Crystal	Symmetry	Method	Result
orthorhombic B$_2$In$_2$N$_3$P	Amm2	GGA-PBEsol	cell volume V (Z = 2) 197.5 Å³
orthorhombic LaAg intermetallic	Pnma	r²SCAN	unit cell volume (Z = 4) 229.3 Å³; volume per atom 28.66 Å³
tetragonal K$_3$Ca$_2$MnBi$_3$ intermetallic	P4/nmm	r²SCAN	unit cell volume 675.4 Å³; number of formula units Z 2
tetragonal Sr$_2$In$_7$Sn intermetallic	P$\bar{4}$m2	r²SCAN	volume of the unit cell (Z = 1) 297.4 Å³; volume per atom 29.74 Å³
orthorhombic AsSbTe$_3$	Cmc2$_1$	rev-vdW-DF2	unit cell volume (Z = 4) 625.8 Å³
CsLaIn2I6	R3	PET-OMAD-S+D3(BJ) (machine-learned potential)	unit cell volume (hexagonal axes) 1316 Å³; number of atoms in the cell 30; volume per atom 43.86 Å³
tetragonal La$_5$InSe$_4$ (lanthanum indium selenide)	I4/m	PET-OMat-S (machine-learned potential)	conventional cell volume 598.4 Å³; number of formula units Z 2
tetragonal GeSe$_2$	I$\bar{4}$2d	HSE	cell volume (Z = 4) 342.5 Å³; volume per atom 28.54 Å³
trigonal Hf$_3$Se$_7$Te$_3$Ti$_2$	P3m1	r²SCAN+D3(BJ)	cell volume V 381.6 Å³; number of atoms in the cell 15
Cs2InBiF6	Fm-3m	AM05	unit-cell volume 928.4 Å³; number of atoms in the cell 40
trigonal GeSi	P3m1	GFN1-xTB (tight binding)	cell volume (6 atoms) 138.3 Å³; volume per atom 23.05 Å³
monoclinic AlGa$_3$Se$_2$Te$_2$	Cm	PET-OMat-S+D3(BJ) (machine-learned potential)	unit cell volume 867.6 Å³; number of formula units Z 4
orthorhombic LiS$_2$Sb	Fdd2	rev-vdW-DF2	unit cell volume (Z = 8) 657.6 Å³
rubidium-intercalated graphite (C$_8$Rb)	-	r²SCANh	cell volume V 949.0 Å³; number of formula units Z 8
cubic AsRhSe	P2$_1$3	r²SCAN+rVV10	volume of the conventional unit cell 210.5 Å³; number of formula units Z 4
trigonal Li$_4$Cu$_2$Te$_3$ (lithium copper telluride)	P$\bar{3}$m1	r²SCAN+D4	cell volume 185.5 Å³; number of formula units Z 1